1. Nb₃Cr [Fm3̄m]: r²SCAN+SOC unit cell volume (16 atoms) 260.8 Å³
2. Ba₈CdNi₇F₃₂ [P1]: r²SCAN+U unit cell volume (Z = 1) 715.7 Å³, volume per atom 14.91 Å³
3. CaCu5-type lanthanum pentanickel: DFT-HSE06 unit cell volume (Z = 1) 88.20 Å³, volume per atom 14.70 Å³
4. ZnRhF₅ [C2/c]: DFT-r2SCAN volume of the conventional unit cell (28 atoms) 351.4 Å³
5. BaCo2Si2 [I4/mmm]: DFT-PBEsol conventional cell volume 179.4 Å³, number of formula units Z 2
6. ScAl₂N₃ [P3̄m1]: PET-MAD-S 1.6 (machine-learned potential) unit cell volume 55.44 Å³, number of formula units Z 1, volume per atom 9.239 Å³
7. Mo₂GaC [R3m]: DFT-r2SCAN unit cell volume (hexagonal axes) 157.7 Å³, number of atoms in the cell 12
8. ordered PbHf₀.₅Ti₀.₅Se₃ [P1̄]: PET-MAD-S 1.6 (machine-learned potential) unit-cell volume (10 atoms) 275.4 Å³, volume per atom 27.54 Å³